{"compound": "Ca3CrN3", "space_group": "Cmcm", "method": "DFT (r2SCAN)", "unit cell volume [Å³]": 431.8, "number of formula units Z": 4}
{"compound": "Ta3Mo4", "space_group": "R-3m", "method": "PET-OMAD-S (machine-learned potential)", "unit cell volume (hexagonal axes, Z = 3) [Å³]": 340.2}
{"compound": "hcp Ag", "space_group": "P63/mmc", "method": "SCAN", "volume of the conventional unit cell (2 atoms) [Å³]": 34.16, "volume per atom [Å³]": 17.08}
{"compound": "YNiSb", "space_group": "F-43m", "method": "SevenNet-l3i5 (machine-learned potential)", "unit cell volume (12 atoms) [Å³]": 257.4}
{"compound": "MgSi2B12", "space_group": "Pnma", "method": "r²SCAN+rVV10", "conventional cell volume [Å³]": 561.6, "number of formula units Z": 4}
{"compound": "Mn2FeCl6", "space_group": "P42/mnm", "method": "r²SCAN+U+rVV10", "unit-cell volume (Z = 2) [Å³]": 393.8}
{"compound": "Zr3Si3N8", "space_group": "R3", "method": "TPSS", "unit cell volume (hexagonal axes) [Å³]": 498.6, "number of atoms in the cell": 42}
{"compound": "Fe3CoPd2", "space_group": "P4/mmm", "method": "DFT (PBEsol)", "cell volume V (6 atoms) [Å³]": 74.84}
{"compound": "Y2SiTe", "space_group": "P4/mmm", "method": "hybrid DFT (HSE06)", "conventional cell volume (Z = 1) [Å³]": 107.9}
{"compound": "quartz (silica)", "space_group": "P3121", "method": "PBEsol+D3", "unit cell volume [Å³]": 105.4, "number of atoms in the cell": 9}
{"compound": "VTi2SiC4", "space_group": "P3m1", "method": "r²SCAN+rVV10", "volume of the conventional unit cell [Å³]": 94.96, "number of atoms in the cell": 8}
{"compound": "W2CoB2", "space_group": "Immm", "method": "DFT (r2SCAN)", "cell volume [Å³]": 101.6, "number of formula units Z": 2, "volume per atom [Å³]": 10.16}
{"compound": "PbSe (lead selenide)", "space_group": "P4/m", "method": "r²SCAN+rVV10", "volume of the conventional unit cell (Z = 9) [Å³]": 565.4}
{"compound": "In5Ga2As7", "space_group": "R3m", "method": "SG4", "unit cell volume (hexagonal axes) [Å³]": 1115, "number of formula units Z": 3}
{"compound": "TiRhP", "space_group": "Pnma", "method": "DFT (r2SCAN)", "volume of the unit cell [Å³]": 164.0, "number of formula units Z": 4}
{"compound": "Zr2TiTe6", "space_group": "P-3m1", "method": "BEEF-vdW", "unit-cell volume [Å³]": 276.5, "number of atoms in the cell": 9}
{"compound": "delta-YH2", "space_group": "Fm-3m", "method": "DFT (r2SCAN)", "unit cell volume (Z = 4) [Å³]": 140.8, "volume per atom [Å³]": 11.73}
{"compound": "ZrTi2WC4", "space_group": "C2/m", "method": "DFT (r2SCAN)", "cell volume V (16 atoms) [Å³]": 173.3, "volume per atom [Å³]": 10.83}
{"compound": "Zr2Ni", "space_group": "Cmcm", "method": "DFT (r2SCAN)", "unit-cell volume [Å³]": 226.7, "number of atoms in the cell": 12}
{"compound": "SnGe7", "space_group": "P3m1", "method": "PET-MAD-S 1.6 (machine-learned potential)", "volume of the conventional unit cell [Å³]": 196.6, "number of formula units Z": 1}
{"compound": "CsCaCo2O6", "space_group": "Fm-3m", "method": "DFT (r2SCAN)", "cell volume V (Z = 4) [Å³]": 456.8}
{"compound": "Hf5Zr", "space_group": "P-6m2", "method": "DFT (PBEsol)", "cell volume V [Å³]": 128.6, "number of atoms in the cell": 6, "volume per atom [Å³]": 21.43}
{"compound": "HfNb3", "space_group": "Fm-3m", "method": "DFT (r2SCAN)", "conventional cell volume (Z = 4) [Å³]": 302.4}
{"compound": "Nb36OsSi23", "space_group": "Pmm2", "method": "DFT (r2SCAN)", "volume of the unit cell [Å³]": 957.0, "number of formula units Z": 1, "volume per atom [Å³]": 15.95}
{"compound": "AgNpBr4", "space_group": "P2/m", "method": "r²SCAN+rVV10", "unit cell volume (6 atoms) [Å³]": 186.8}
{"compound": "Mo2SSeTe2", "space_group": "P3m1", "method": "r²SCAN+rVV10", "volume of the conventional unit cell [Å³]": 133.8, "number of formula units Z": 1}
{"compound": "LaYSe3", "space_group": "Pnma", "method": "DFT (r2SCAN)", "cell volume [Å³]": 531.6, "number of atoms in the cell": 20}
{"compound": "Sn2CdTe3", "space_group": "P-3m1", "method": "PET-MAD-S 1.6 (machine-learned potential)", "unit cell volume [Å³]": 185.8, "number of formula units Z": 1}
{"compound": "Na4H2O2BrCl", "space_group": "Pm", "method": "CAM-B3LYP", "cell volume [Å³]": 160.6, "number of formula units Z": 1}
{"compound": "GeNbO4", "space_group": "R-3m", "method": "DFT (r2SCAN)", "unit cell volume (hexagonal axes) [Å³]": 219.2, "number of formula units Z": 3}
{"compound": "Pd3PtAg2S6", "space_group": "P-3m1", "method": "MACE-MPA-0 (machine-learned potential)", "volume of the unit cell [Å³]": 232.1, "number of formula units Z": 1}
{"compound": "YbAg4", "space_group": "I4/m", "method": "DFT (PBE)", "conventional cell volume [Å³]": 200.7, "number of atoms in the cell": 10, "volume per atom [Å³]": 20.07}